## Nb2O3BrCl3 [Pna2_1]
DFT (r2SCAN) results
volume of the unit cell (36 atoms): 889.9 Å³
volume per atom: 24.72 Å³

## Mg4In2Ga [Immm]
DFT (r2SCAN) results
conventional cell volume: 313.7 Å³
number of atoms in the cell: 14

## Li2SiF6 [P321]
DFT (r2SCAN) results
unit-cell volume: 260.0 Å³
number of atoms in the cell: 27
volume per atom: 9.630 Å³

## β-Zn2(SeO3)Cl2
r2SCAN+rVV10 results
cell volume (Z = 4): 580.5 Å³
volume per atom: 18.14 Å³

## ferroelectric Sn2P2S6
optB88-vdW results
conventional cell volume (Z = 2): 470.2 Å³

## B4NAs3 [Pmm2]
DFT (r2SCAN) results
unit-cell volume (8 atoms): 92.74 Å³

## ZnGaAl2 [P4/mmm]
vdW-DF-cx results
cell volume: 64.76 Å³
number of atoms in the cell: 4
volume per atom: 16.19 Å³

## SrIn4 [R-3m]
DFT (r2SCAN) results
cell volume (hexagonal axes, Z = 6): 994.5 Å³

## LiNaGeF6 [P312]
DFT (PBEsol) results
cell volume V (9 atoms): 109.8 Å³

## zincblende SiGe
DFT (PBEsol) results
cell volume: 169.9 Å³
number of formula units Z: 4
volume per atom: 21.24 Å³

## Th2Co2In [P4/mbm]
DFT (PBEsol) results
volume of the conventional unit cell: 200.8 Å³
number of atoms in the cell: 10

## MgSiSe3 [Cm]
DFT (r2SCAN) results
unit cell volume: 255.5 Å³
number of formula units Z: 2

## PbAl2TiO6 [P-3m1]
DFT (PBE) results
volume of the conventional unit cell: 115.8 Å³
number of atoms in the cell: 10

## TiAsTe [C2/m]
DFT (PBEsol) results
remark: doubtful: it relaxed to a cell whose proportions differ from the given one's by over 8%
conventional cell volume (12 atoms): 234.4 Å³
volume per atom: 19.53 Å³

## ScPdZnAl [F-43m]
MACE-MPA-0 (machine-learned potential) results
unit cell volume: 261.1 Å³
number of atoms in the cell: 16
volume per atom: 16.32 Å³

## ordered Si0.5Sn0.5 [R-3m]
GFN1-xTB (tight binding) results
unit-cell volume (hexagonal axes, 12 atoms): 327.5 Å³